Calculated properties

We ran SevenNet-0 (machine-learned potential) on Sc2GaAlO6 (P-6m2) and found that its unit-cell volume is 109.7 Å³ and its number of formula units Z is 1.
We ran r2SCAN meta-GGA on RbAlSiTe4 (I222) and found that its unit-cell volume (Z = 2) is 547.0 Å³ and its volume per atom is 39.07 Å³.
We ran r2SCAN meta-GGA on TlTaV2O8 (Pnma) and found that its unit-cell volume is 755.0 Å³ and its number of atoms in the cell is 48.
When In2GaAlP4 (Pm) is calculated with GGA-PBE, the unit-cell volume is 187.7 Å³ and the number of formula units Z is 1.
We ran r2SCAN meta-GGA on CrUS3 (Pnma) and found that its unit-cell volume (20 atoms) is 395.8 Å³.
When Cs2CuBiBr6 (P4/mmm) is calculated with PET-MAD-S 1.6 (machine-learned potential), the unit-cell volume is 348.4 Å³, the number of formula units Z is 1 and the volume per atom is 34.84 Å³.
We ran MS-B86bl on CaGaN (P4/nmm) and found that its unit-cell volume is 98.93 Å³ and its number of atoms in the cell is 6.
When CsNa2Au3Bi2 (R-3m) is calculated with r²SCAN+rVV10, the unit-cell volume (hexagonal axes) is 699.4 Å³, the number of formula units Z is 3 and the volume per atom is 29.14 Å³.
We ran PET-OMat-S (machine-learned potential) on La2Ni2I (P-6m2) and found that its unit-cell volume (Z = 1) is 132.5 Å³.
When SnGe6Pb (Pm) is calculated with GFN1-xTB (tight binding), the unit-cell volume (8 atoms) is 217.4 Å³.
When TiNbIn2 (P4/mmm) is calculated with PET-OMAD-S (machine-learned potential), the unit-cell volume is 74.63 Å³ and the number of atoms in the cell is 4.
When LiPS (P2_1/m) is calculated with rev-vdW-DF2, the unit-cell volume is 111.2 Å³ and the number of formula units Z is 2.
We ran r²SCAN+rVV10 on SrSe3 (P4_2/ncm) and found that its unit-cell volume (Z = 4) is 421.0 Å³.
We ran GGA-PBEsol on V2Ru (Cmcm) and found that its unit-cell volume is 155.6 Å³, its number of atoms in the cell is 12 and its volume per atom is 12.97 Å³.
We ran r2SCAN meta-GGA on Si31C33 (P-43m) and found that its unit-cell volume (64 atoms) is 651.5 Å³.
When SrTl (Pm-3m) is calculated with GGA-PBE (remark: doubtful), the unit-cell volume (Z = 1) is 69.97 Å³ and the volume per atom is 34.99 Å³.
We ran r²SCAN+rVV10 on MgPNS2 (I-4) and found that its unit-cell volume is 769.2 Å³ and its number of formula units Z is 8.
When CaLaFeMoO6 (P2_1) is calculated with r²SCAN+U, the unit-cell volume (20 atoms) is 244.0 Å³.
When Rb3CrO3F3 (R3) is calculated with r2SCAN meta-GGA, the unit-cell volume (hexagonal axes) is 534.2 Å³ and the number of atoms in the cell is 30.
We ran r2SCAN meta-GGA on Ti3Ag3O (P4/mmm) and found that its unit-cell volume (Z = 1) is 105.5 Å³.
When CuHV2O6 (R3) is calculated with PET-MAD-S 1.6 (machine-learned potential), the unit-cell volume (hexagonal axes) is 276.3 Å³ and the number of formula units Z is 3.
When Zn6TiO8 (Fm-3m) is calculated with rigid-ion Morse (force field), the unit-cell volume is 593.2 Å³ and the number of atoms in the cell is 60.
We ran r2SCAN meta-GGA on IrCo2Al2Ga (I4/mmm) and found that its unit-cell volume is 292.5 Å³ and its number of formula units Z is 4.
When B2 ScAl (Pm-3m) is calculated with r²SCAN+rVV10, the unit-cell volume is 38.04 Å³, the number of atoms in the cell is 2 and the volume per atom is 19.02 Å³.